First-principles data

* Li4UO5 (I4/m, no. 87), F_{O}, 8h position, fractional coordinates 0.09, 0.71, 0: HSE06 charge-state transition level (+/0) referenced to the VBM 2.42 eV, charge-state transition level (+/0) under the CBM 1.62 eV
* Sr3O(CO4) (I4/mcm, no. 140), Li_{i}: HSE06 (remark: further charges may be stable) charge-state transition level (+/0) referenced to the VBM 5.56 eV, charge-state transition level (+/0) under the CBM 1.02 eV
* Al2Mo3O12 (Pbcn), Cl on O's site, site 8d at 0.17 0.14 0.19: HSE06 charge-state transition level (+/0) referenced to the VBM 3.48 eV, charge-state transition level (+/0) under the CBM 1.80 eV
* Al2MoO6 (P42/mnm, no. 136), N_{O}, 8j site at (0.3, 0.3, 0.33): r2SCAN with HSE06 band edges charge-state transition level (0/-) referenced to the VBM 1.03 eV, charge-state transition level (0/-) under the CBM 1.18 eV
* Al25Hf12.5O62.5 glass, Co_{Hf}, site-averaged: HSE06 (remark: this method failed its lab check; a learned potential made the glass; often metastable) charge-state transition level (2-/3-) referenced to the VBM 5.67 eV, charge-state transition level (2-/3-) under the CBM 0.06 eV
* tetragonal strontium zirconium oxide, Nb_{Zr}: DD-RSH-CAM (remark: The perfect crystal gains by a distortion that a defect or a carrier set off in another calculation, so it is probably unstable at 0 K, and these numbers are for the undistorted form) charge-state transition level (+/0) referenced to the VBM 4.82 eV, charge-state transition level (+/0) under the CBM 1.66 eV, charge-state transition level (0/-) referenced to the VBM 5.43 eV, charge-state transition level (0/-) under the CBM 1.05 eV, charge-state transition level (-/2-) referenced to the VBM 6.12 eV, charge-state transition level (-/2-) under the CBM 0.37 eV
* Sr2BiV3O11 (P-1, no. 2), Li_{Sr}, Wyckoff 2i, at 0.16 0.61 0.86 in direct coordinates: r2SCAN with HSE06 band edges (remark: further charges may be stable) charge-state transition level (+/-) referenced to the VBM 0.95 eV, charge-state transition level (+/-) under the CBM 3.10 eV
* Ag2SnSe2S (Cmc21, no. 36), H_{i}: r2SCAN+rVV10 with HSE06 band edges charge-state transition level (+/0) referenced to the VBM 0.80 eV, charge-state transition level (+/0) under the CBM 0.01 eV
* CdBeTe2 (I-42d, no. 122), H_{i}: DD-RSH-CAM charge-state transition level (+/-) referenced to the VBM 1.14 eV, charge-state transition level (+/-) under the CBM 1.87 eV
* Mg3V2O8 (R-3m), Tm on Mg's site: r2SCAN with HSE06 band edges (remark: 4f levels left out) charge-state transition level (+/0) referenced to the VBM 3.97 eV, charge-state transition level (+/0) under the CBM 1.00 eV
* beta-silicon nitride (P63/m, no. 176), Si_{N}-Ti_{Si} pair: r²SCAN (remark: some electrons of Si_N–Ti_Si(-3) may be the host's own; some electrons of Si_N–Ti_Si(-4) may be the host's own; Si_N–Ti_Si(-4) may not be converged) charge-state transition level (3-/4-) referenced to the VBM 4.98 eV
* SrGeTeO6 (P312, no. 149), Te_{Ge}: r2SCAN with HSE06 band edges (remark: further charges may be stable) charge-state transition level (2+/+) referenced to the VBM 3.19 eV, charge-state transition level (2+/+) under the CBM 1.94 eV, charge-state transition level (+/0) referenced to the VBM 3.22 eV, charge-state transition level (+/0) under the CBM 1.91 eV